DFT results

* Sn$_{4}$SbAsTe$_{2}$ (P2/m, #10): r2SCAN+rVV10 calculated VBM–CBM gap 0.00 eV